Simulation summary

Tl6SBr4 (space group P4/mnc) / r2SCAN+rVV10 / square root of the c-axis mean-square displacement (MSD) of Tl at 298 K 0.164 angstrom / 298 K rms displacement ⟨u_⊥c²⟩^(1/2) of thallium atoms 0.176 angstrom / square root of the c-axis mean-square displacement (MSD) of S at 298 K 0.125 angstrom / 298 K rms displacement ⟨u_⊥c²⟩^(1/2) of sulfur atoms 0.137 angstrom / square root of the c-axis mean-square displacement (MSD) of Br at 298 K 0.179 angstrom / 298 K rms displacement ⟨u_⊥c²⟩^(1/2) of bromine atoms 0.168 angstrom
rhombohedral lanthanum nickel manganite / r2SCAN+U / square root of the c-axis mean-square displacement (MSD) of La at 298 K 0.073 angstrom / 298 K rms displacement ⟨u_⊥c²⟩^(1/2) of lanthanum atoms 0.072 angstrom / square root of the c-axis mean-square displacement (MSD) of Ni at 298 K 0.059 angstrom / 298 K rms displacement ⟨u_⊥c²⟩^(1/2) of nickel atoms 0.060 angstrom / square root of the c-axis mean-square displacement (MSD) of Mn at 298 K 0.054 angstrom / 298 K rms displacement ⟨u_⊥c²⟩^(1/2) of manganese atoms 0.054 angstrom